DFT results

| Crystal | Space group | Functional | Result |
|---|---|---|---|
| CaAg$_{2}$Au | P2$_{1}$/c, monoclinic | DFT-r2SCAN | field gradient Vzz (Ca) 1.31 ×10²¹ V/m²; field gradient's asymmetry (Ca) 0.90; quadrupole coupling size (Ca) 1.29 MHz; highest NQR line (Ca) 0.253 MHz |
| MnNp$_{2}$N$_{3}$ | Immm, orthorhombic | DFT-r2SCAN | field gradient Vzz (Mn) -5.10 ×10²¹ V/m²; field gradient's asymmetry (Mn) 0.40; quadrupole coupling size (Mn) 40.7 MHz; highest NQR line (Mn) 11.8 MHz |
| Sc$_{2}$Fe$_{3}$Ga | R-3m, rhombohedral | DFT-r2SCAN | field gradient Vzz (Ga) -3.79 ×10²¹ V/m²; field gradient's asymmetry (Ga) 0.00; quadrupole coupling size (Ga) 15.7 MHz; highest NQR line (Ga) 7.84 MHz |
| BaPd$_{6}$Au$_{6}$ | Immm, orthorhombic | DFT-r2SCAN | field gradient Vzz (Ba) 0.87 ×10²¹ V/m²; field gradient's asymmetry (Ba) 0.56; quadrupole coupling size (Ba) 4.97 MHz; highest NQR line (Ba) 2.61 MHz |
| KTlHfCl$_{6}$ | P-31c, trigonal | r2SCAN+rVV10 | field gradient Vzz (Hf) 0.92 ×10²¹ V/m²; field gradient's asymmetry (Hf) 0.00; quadrupole coupling size (Hf) 74.7 MHz; highest NQR line (Hf) 16.0 MHz; field gradient Vzz (Cl) 6.85 ×10²¹ V/m²; field gradient's asymmetry (Cl) 0.30 |
| Li$_{2}$Ac$_{3}$OsO$_{9}$ | P-3m1, trigonal | DFT-r2SCAN | field gradient Vzz (Li) 0.02 ×10²¹ V/m² |
| ordered GaAs$_{0.75}$P$_{0.25}$ | P-43m, cubic | DFT-r2SCAN | field gradient Vzz (Ga) -0.41 ×10²¹ V/m²; field gradient's asymmetry (Ga) 0.00; quadrupole coupling size (Ga) 1.70 MHz; highest NQR line (Ga) 0.849 MHz; field gradient Vzz (As) -1.20 ×10²¹ V/m²; field gradient's asymmetry (As) 0.00 |
| C$_{13}$H$_{16}$Cl$_{2}$N$_{4}$O$_{4}$S | P-1, triclinic | r2SCAN+rVV10 | field gradient Vzz (S) 5.48 ×10²¹ V/m²; field gradient's asymmetry (S) 0.28; quadrupole coupling size (S) 9.19 MHz; highest NQR line (S) 4.65 MHz |
| Ag2Ga2GeO6 | C2/m | DFT-r2SCAN | field gradient Vzz (Ge) -6.91 ×10²¹ V/m²; field gradient's asymmetry (Ge) 0.50; quadrupole coupling size (Ge) 32.7 MHz; highest NQR line (Ge) 5.35 MHz |
| CsPN$_{2}$ | C2/c, monoclinic | DFT-r2SCAN | field gradient Vzz (Cs) 5.70 ×10²¹ V/m²; field gradient's asymmetry (Cs) 0.37; quadrupole coupling size (Cs) 0.473 MHz; highest NQR line (Cs) 0.100 MHz; field gradient Vzz (P) -1.28 ×10²¹ V/m²; field gradient's asymmetry (P) 0.29 |
| HgPu2O2 | I4/mmm | DFT-r2SCAN | field gradient Vzz (O) 0.75 ×10²¹ V/m²; quadrupole coupling size (O) 0.465 MHz; highest NQR line (O) 0.138 MHz |
| BaPu(PO$_{4}$)$_{2}$ | C2/m, monoclinic | r2SCAN+U | field gradient Vzz (Ba) -13.9 ×10²¹ V/m²; field gradient's asymmetry (Ba) 0.04; quadrupole coupling size (Ba) 79.2 MHz; highest NQR line (Ba) 39.6 MHz; field gradient Vzz (P) -2.89 ×10²¹ V/m²; field gradient's asymmetry (P) 0.23 |